Simulation summary

Compound  Symmetry  Functional  Result
BaBiNpO2  P1  r2SCAN+rVV10  E_hull 150 meV atom⁻¹; cohesive energy Ec 5.59 eV per atom; density of states at the Fermi energy 0.16 per eV per atom; band-structure Sommerfeld coefficient γ_band 1.90 mJ/(mol K²); calculated density 8.00 g/cm³; ΔHf (incl. SOC) -2.521 eV per atom
orthorhombic Cs2BeF4  Pnma  r2SCAN  heat capacity at constant volume (50 K) 63.0 J/(mol K); heat capacity at constant volume (100 K) 97.3 J/(mol K); heat capacity at constant volume (200 K) 128.8 J/(mol K); heat capacity at constant volume (298 K) 144.9 J/(mol K); heat capacity at constant volume (600 K) 164.5 J/(mol K); heat capacity at constant volume (1000 K) 170.8 J/(mol K)
hexagonal ordered Zr0.5Hf0.5N  P-6m2  PBEsol  entropy S at T = 298.15 K 37.68 J/(mol K)
tetragonal TaPd  P4/nmm  r2SCAN  specific heat c at T = 300 K 0.172 kJ/(kg K); electronic heat capacity 0.8 J/(mol K)